When B3 C2 Sc2 (space group Cmmm) is calculated with DFT-r2SCAN, the imaginary part of the dielectric constant due to interband transitions at 3 eV is 8.5 and the imaginary part of the dielectric constant due to interband transitions at 5 eV is 5.6.
When ordered Mo3Ge0.5Si0.5 (space group Pm-3) is calculated with DFT-r2SCAN, the imaginary part of the dielectric constant due to interband transitions at 3 eV is 24 and the imaginary part of the dielectric constant due to interband transitions at 5 eV is 11.